MgIn2SnAs4 in I-42m | DFT-LDA | theoretical VBM–CBM gap 0.15 eV
U2N2Te in I4/mmm, +3.6% shear strain between [100] and [001] | HSE (remark: doubtful) | theoretical VBM–CBM gap 0.38 eV
Ti3MoNi2 in P4/mmm | HSE | theoretical VBM–CBM gap 0.00 eV
Y2S2Te in I4/mmm | HSE | theoretical VBM–CBM gap 1.36 eV
Y5NiZn4 in P4/mmm | r²SCAN | theoretical VBM–CBM gap 0.00 eV
Ba2Pb3O8 in C2/m | HSE | theoretical VBM–CBM gap 2.46 eV
Cs2PdAs in Cmcm | HSE | theoretical VBM–CBM gap 0.00 eV
Rb2LiGdF6 in Fm-3m | HSE | theoretical VBM–CBM gap 8.89 eV
Sr2Pd3Ge in R-3m | HSE | theoretical VBM–CBM gap 0.00 eV
Po2Bi2S, two-dimensional structure, two layers, parallel, Po over S | HSE12 | theoretical VBM–CBM gap 0.88 eV
K2NaSc9In6Se18 in Cmcm | HSE | theoretical VBM–CBM gap 1.08 eV
Na3ErTm2S6 in C2/m | HSE (remark: 4f levels left out) | theoretical VBM–CBM gap 3.27 eV
KCeSiSe4 in P21 | r²SCAN+rVV10 | theoretical VBM–CBM gap 0.96 eV
Rb4Sr4AsPBi2 in I4mm | GGA-PBEsol | theoretical VBM–CBM gap 0.74 eV
YMg(CN2)N in R3m | HSE | theoretical VBM–CBM gap 4.13 eV
BiScO4 in Cmmm | r²SCAN | theoretical VBM–CBM gap 0.74 eV